DFT results

Calculations on B2 Mo$_{0.5}$W$_{0.5}$ [Pm$\bar{3}$m] with PBEsol yield a theoretical energy gap of 0.00 eV.

Calculations on LiLa$_{2}$WO$_{6}$ [P2$_{1}$/c] with HSE06 yield a theoretical energy gap of 1.64 eV.

With HSE06, we obtain for Rb$_{2}$PmPuTe$_{4}$ [P2/m] (remark: 4f levels left out) a theoretical energy gap of 1.90 eV.

With r2SCANh, we obtain for alpha-quartz-type gallium orthoarsenate [P3$_{1}$21] a theoretical energy gap of 5.19 eV.

Calculations on rock-salt sodium fluoride with PBEsol yield a theoretical energy gap of 6.20 eV. In the lab, it shows a band gap of 11.5 eV (approximate).

Calculations on Na2PaHfSe4 [P2/m] with r2SCAN yield a theoretical energy gap of 0.00 eV.

Calculations on CoPd$_{7}$Si$_{2}$ [I4/mmm] with PBEsol+SOC yield a theoretical energy gap of 0.00 eV.

Calculations on Cu(C$_{3}$H$_{4}$O$_{3}$N)$_{2}$·2H$_{2}$O [P$\bar{1}$] with HSE06 yield a theoretical energy gap of 4.16 eV.

With HISS, we obtain for Sc$_{3}$AgAu$_{2}$Al$_{3}$ [P31c] a theoretical energy gap of 0.00 eV.

With HSE06, we obtain for Lu$_{2}$RuO$_{5}$ [P2$_{1}$/c] a theoretical energy gap of 2.22 eV.

Calculations on CsEuPSe4 [P21/m] with HSE06 yield a theoretical energy gap of 1.48 eV.

With r2SCAN, we obtain for SrAgAl$_{2}$ [R3m] a theoretical energy gap of 0.00 eV.

Calculations on BaCa$_{3}$CdTe$_{5}$ [Cm] with r2SCAN yield a theoretical energy gap of 1.78 eV.

Calculations on chalcopyrite zinc germanium arsenide with evGW@r2SCAN yield a theoretical energy gap of 1.22 eV. In the lab, ZnGeAs2 (I-42d) shows a band gap of 1.16 eV (thermal gap, extrapolated to 0 K, conductivity).

Calculations on Nd<sub>2</sub>O<sub>5</sub>PdPt [P4<sub>1</sub>, tetragonal] with an optimally tuned hybrid (remark: 4f levels left out) yield a theoretical energy gap of 3.08 eV.

Calculations on ordered inverse spinel Mg$_{2}$MnO$_{4}$ with r2SCAN+U yield a theoretical energy gap of 2.73 eV.

With r2SCAN+U+rVV10, we obtain for NaCo2(SO3)2(OH)·H2O [P-1, No. 2] a theoretical energy gap of 3.31 eV.

Calculations on a sheet of Ge2SeTe (-1.5% uniaxial strain along a shortest lattice vector) with LDA yield a theoretical energy gap of 0.41 eV.

With HSE06, we obtain for LiAg$_{2}$CuCl$_{4}$ [Pmn2$_{1}$] a theoretical energy gap of 2.79 eV.

Calculations on Na3Sc3PuS8 [R-3m] with HSE06 yield a theoretical energy gap of 1.97 eV.

Calculations on Pd$_{4}$Pt$_{4}$Zn [I4/mmm] with r2SCAN yield a theoretical energy gap of 0.00 eV.

With TPSS, we obtain for Ba$_{2}$ScBiO$_{6}$ [Fm$\bar{3}$m] a theoretical energy gap of 1.86 eV.

With HSE06, we obtain for Ti$_{2}$SnO$_{6}$ [Fddd] a theoretical energy gap of 4.28 eV.

Calculations on CsGd$_{2}$CuTeS$_{3}$ [Cmcm] with HSE06 yield a theoretical energy gap of 2.12 eV.

With HSE06, we obtain for LaNi2 [Fd-3m] (on the lattice of LaRh2) a theoretical energy gap of 0.00 eV. As measured, unstrained LaNi2 (phase not stated) has a band gap of 0 eV (a metal, no gap).

With r2SCAN+SOC, we obtain for the (10$\bar{1}$0) ordered W$_{0.5}$Mo$_{0.5}$Ru$_{3}$ surface [P$\bar{3}$m1] (d$_{slab}$ = 9.4 Å) a theoretical energy gap of 0.00 eV.

With WC, we obtain for Ti$_{2}$CB [P$\bar{3}$m1] a theoretical energy gap of 0.00 eV.

Calculations on Zr$_{4}$Pt$_{4}$SnGeSi$_{2}$ [Pm] (under uniaxial strain of -2.4% in the [001] direction) with PBE0-1/3 yield a theoretical energy gap of 2.42 eV.

Calculations on Ag2CdSnSeS3 [Pc] with HSE06 yield a theoretical energy gap of 1.41 eV.

Calculations on BiInGa$_{2}$S$_{6}$ [C2/c] with HSE06 yield a theoretical energy gap of 2.17 eV.

With r2SCAN, we obtain for magnesium aluminum oxide [Imma] a theoretical energy gap of 5.33 eV.

Calculations on CuMnScSe$_{3}$ [P2$_{1}$/m] with HSE06 yield a theoretical energy gap of 1.16 eV.